First-principles data

La3PdAg2 (Cmmm) / r2SCAN meta-GGA / product of resistivity and electron mean free path along the least favourable axis: 17.3 ×10⁻¹⁶ Ω m²
Cu2Au4AlSb (R-3m) / r2SCAN meta-GGA / product of resistivity and electron mean free path along the least favourable axis: 11.5 ×10⁻¹⁶ Ω m²
HfTaCAs (P-3m1) / r2SCAN meta-GGA / product of resistivity and electron mean free path along the least favourable axis: 35.4 ×10⁻¹⁶ Ω m²
Sc2IrCu (P4/mmm) / r2SCAN meta-GGA / product of resistivity and electron mean free path along the least favourable axis: 15.0 ×10⁻¹⁶ Ω m²
La2CoSi2 (C2/m) / r2SCAN meta-GGA / product of resistivity and electron mean free path along the least favourable axis: 46.7 ×10⁻¹⁶ Ω m²
Ag5Au2Al (Pbam) / r2SCAN meta-GGA / product of resistivity and electron mean free path along the least favourable axis: 14.0 ×10⁻¹⁶ Ω m²
YScAu4 (P4/mmm) / r2SCAN meta-GGA / product of resistivity and electron mean free path along the least favourable axis: 18.5 ×10⁻¹⁶ Ω m²
TiCu5Ga2 (P4/mmm) / r2SCAN meta-GGA / product of resistivity and electron mean free path along the least favourable axis: 16.5 ×10⁻¹⁶ Ω m²